Computed values

SnTe (space group Pnma, orthorhombic), Sn_Te, in the growth that favours it most / r²SCAN+rVV10 with HSE06 band edges / defect formation energy ΔH_D,q (q = +2, E_F = E_V): 1.61 eV / defect formation energy ΔH_D,q (q = +1, E_F = E_V): 1.37 eV / defect formation energy ΔH_D,q (q = 0, E_F = E_V): 1.25 eV / defect formation energy ΔH_D,q (q = -1, E_F = E_V): 1.50 eV / defect formation energy ΔH_D,q (q = -2, E_F = E_V): 1.85 eV
Pb₆MgS₇(001) (space group C2/m, monoclinic), 9.1 Å film / HSEsol / surface electron affinity (EA): 3.17 eV